DFT results

crystal & symmetry & functional & result \\
\hline
Au3 Ca1 Sn1 & P4/nmm & DFT (r2SCAN) & N_3d(E$_{F}$) of Ca in states/(eV·Ca atom) 0.45; N_5d(E$_{F}$) of Au in states/(eV·Au atom) 0.080; N_5s(E$_{F}$) of Sn in states/(eV·Sn atom) 0.081; N_5p(E$_{F}$) of Sn in states/(eV·Sn atom) 0.39 \\
Ge7 Ta10 & P-31m & DFT (r2SCAN) & N_5d(E$_{F}$) of Ta in states/(eV·Ta atom) 0.66; N_4s(E$_{F}$) of Ge in states/(eV·Ge atom) 0.015; N_4p(E$_{F}$) of Ge in states/(eV·Ge atom) 0.10 \\
Heusler Pd2TiAl & Fm-3m & DFT (r2SCAN) & N_4d(E$_{F}$) of Pd in states/(eV·Pd atom) 0.41; N_3d(E$_{F}$) of Ti in states/(eV·Ti atom) 1.77; N_3p(E$_{F}$) of Al in states/(eV·Al atom) 0.44 \\
Pt2 S6 Sb1 & C2/m & r2SCAN+rVV10 & N_5d(E$_{F}$) of Pt in states/(eV·Pt atom) 0.16; N_5s(E$_{F}$) of Sb in states/(eV·Sb atom) 0.44; N_5p(E$_{F}$) of Sb in states/(eV·Sb atom) 0.050; N_3p(E$_{F}$) of S in states/(eV·S atom) 0.28 \\
Ag5 Y3 Zn6 & Immm & DFT (r2SCAN) & N_4d(E$_{F}$) of Y in states/(eV·Y atom) 0.99; N_4d(E$_{F}$) of Ag in states/(eV·Ag atom) 0.042; N_3d(E$_{F}$) of Zn in states/(eV·Zn atom) 0.007 \\
HfTiMnRu & F-43m & DFT (r2SCAN) & N_5d(E$_{F}$) of Hf in states/(eV·Hf atom) 0.30; N_3d(E$_{F}$) of Ti in states/(eV·Ti atom) 0.42; N_3d(E$_{F}$) of Mn in states/(eV·Mn atom) 1.37; N_4d(E$_{F}$) of Ru in states/(eV·Ru atom) 0.29 \\
Li2CePaTe4 & P2/m & r2SCAN+rVV10 & N_5d(E$_{F}$) of Ce in states/(eV·Ce atom) 0.38; N_4f(E$_{F}$) of Ce in states/(eV·Ce atom) 0.20; N_6d(E$_{F}$) of Pa in states/(eV·Pa atom) 0.40; N_5f(E$_{F}$) of Pa in states/(eV·Pa atom) 1.69; N_5s(E$_{F}$) of Te in states/(eV·Te atom) 0.004; N_5p(E$_{F}$) of Te in states/(eV·Te atom) 0.045 \\
Co2 Hf1 Ni1 & P4/mmm & DFT (r2SCAN) & N_5d(E$_{F}$) of Hf in states/(eV·Hf atom) 0.20; N_3d(E$_{F}$) of Co in states/(eV·Co atom) 0.78; N_3d(E$_{F}$) of Ni in states/(eV·Ni atom) 0.13 \\
La2 Pt4 Si3 Ti1 & P-4m2 & DFT (r2SCAN) & N_5d(E$_{F}$) of La in states/(eV·La atom) 0.61; N_4f(E$_{F}$) of La in states/(eV·La atom) 0.086; N_3d(E$_{F}$) of Ti in states/(eV·Ti atom) 1.33; N_5d(E$_{F}$) of Pt in states/(eV·Pt atom) 0.24; N_3p(E$_{F}$) of Si in states/(eV·Si atom) 0.31 \\
Al1 Au6 Ti2 & P4$_{2}$/mnm & DFT (r2SCAN) & N_3d(E$_{F}$) of Ti in states/(eV·Ti atom) 1.41; N_5d(E$_{F}$) of Au in states/(eV·Au atom) 0.10; N_3p(E$_{F}$) of Al in states/(eV·Al atom) 0.24 \\
Mg6Pt5Au & Cmmm & DFT (r2SCAN) & N_5d(E$_{F}$) of Pt in states/(eV·Pt atom) 0.12; N_5d(E$_{F}$) of Au in states/(eV·Au atom) 0.056 \\
Ga1 Ni2 Zr2 & Immm & DFT (r2SCAN) & N_4d(E$_{F}$) of Zr in states/(eV·Zr atom) 0.91; N_3d(E$_{F}$) of Ni in states/(eV·Ni atom) 0.47; N_4s(E$_{F}$) of Ga in states/(eV·Ga atom) 0.018; N_4p(E$_{F}$) of Ga in states/(eV·Ga atom) 0.49 \\
Al1 Pd3 & I4/mcm & DFT (r2SCAN) & N_4d(E$_{F}$) of Pd in states/(eV·Pd atom) 0.35; N_3p(E$_{F}$) of Al in states/(eV·Al atom) 0.22 \\
NiAl6 & Cmcm & DFT (r2SCAN) & N_3d(E$_{F}$) of Ni in states/(eV·Ni atom) 0.47; N_3p(E$_{F}$) of Al in states/(eV·Al atom) 0.22 \\
Nb1 Sn1 V2 & P4/mmm & DFT (r2SCAN) & N_4d(E$_{F}$) of Nb in states/(eV·Nb atom) 0.59; N_3d(E$_{F}$) of V in states/(eV·V atom) 1.06; N_5s(E$_{F}$) of Sn in states/(eV·Sn atom) 0.008; N_5p(E$_{F}$) of Sn in states/(eV·Sn atom) 0.099 \\
Sr2Mg4Ge3Si & P-4m2 & DFT (r2SCAN) & N_4d(E$_{F}$) of Sr in states/(eV·Sr atom) 0.14; N_4s(E$_{F}$) of Ge in states/(eV·Ge atom) 0.018; N_4p(E$_{F}$) of Ge in states/(eV·Ge atom) 0.50; N_3p(E$_{F}$) of Si in states/(eV·Si atom) 0.37 \\